First-principles data

| formula | symmetry | case | functional | result |
|---|---|---|---|---|
| Cs2NaAsO4 | P21/m, no. 11 | temperature: 300 K | r²SCAN | percentage ratio of third-order to harmonic forces under classical thermal sampling 19; four-phonon scattering as a percentage of all scattering of heat-carrying phonons 22; off-diagonal contribution to lattice thermal conductivity in percent 22 |
| CuGa2AsS2 | I-4m2, no. 119 | S_As center | r2SCAN with HSE06 band edges | E(+1/0) - E_VBM 1.15 eV; E_CBM - E(+1/0) 0.02 eV |